Calculated properties

At the DFT (r2SCAN) level, Cu₂MgCe (P6₃/mmc, hexagonal) shows an energy above hull of 19 meV/atom, a cohesive energy of 3.48 eV/atom, a states at Fermi level of 1.03 per eV per atom, an unenhanced Sommerfeld coefficient of 9.72 mJ/(mol K²) and a density of 6.13 g/cm³.
At the r2SCAN+rVV10 level, Y3PTe2 (P-3m1) shows an energy above hull of 34 meV/atom, a cohesive energy of 5.32 eV/atom, a states at Fermi level of 0.40 per eV per atom, an unenhanced Sommerfeld coefficient of 5.70 mJ/(mol K²), a density of 5.72 g/cm³ and a formation energy with spin-orbit coupling of -1.712 eV/atom.
According to DFT (r2SCAN), ZnIr₄Nb₃ (P4/mmm, tetragonal) has an energy above hull of 59 meV/atom, a cohesive energy of 6.68 eV/atom, a states at Fermi level of 0.76 per eV per atom, an unenhanced Sommerfeld coefficient of 14.40 mJ/(mol K²), a density of 15.08 g/cm³ and a formation energy with spin-orbit coupling of -0.512 eV/atom.
At the DFT (r2SCAN) level, VTa₅C₆ (C2/m, monoclinic) shows an energy above hull of 19 meV/atom, a cohesive energy of 8.17 eV/atom, a states at Fermi level of 0.30 per eV per atom, an unenhanced Sommerfeld coefficient of 8.4 mJ/(mol K²), a density of 13.09 g/cm³ and a formation energy with spin-orbit coupling of -0.649 eV/atom.